{"formula": "triclinic AcTcO₄F₂", "sg": "#1", "xc": "r2SCAN", "E_hull [meV/atom]": 19, "cohesive energy E_c [eV per atom]": 5.62, "D_calc [g/cm^3]": 5.11, "formation enthalpy with spin-orbit coupling [eV per atom]": -2.755}
{"formula": "orthorhombic Cs₂VAs₂", "sg": "#72", "xc": "r²SCAN+rVV10", "E_hull [meV/atom]": 0.0, "cohesive energy E_c [eV per atom]": 3.20, "D_calc [g/cm^3]": 4.40}
{"formula": "Ac2MnO2Se2", "sg": "P-4m2", "xc": "r2SCAN", "E_hull [meV/atom]": 0.0, "cohesive energy E_c [eV per atom]": 5.70, "D_calc [g/cm^3]": 7.23, "formation enthalpy with spin-orbit coupling [eV per atom]": -2.692}
{"formula": "CeAsO4", "sg": "I41/amd", "xc": "r²SCAN+U", "E_hull [meV/atom]": 8, "D_calc [g/cm^3]": 5.26}